Simulation summary

formula  symmetry  functional  energy of the self-trapped electron level below the conduction band edge [eV]  self-trapping energy of the electron polaron [eV]  Ti-centered electron polaron level depth [eV]
TiAlRbO4  P2_1/m  r²SCAN+rVV10  1.55  0.67  1.55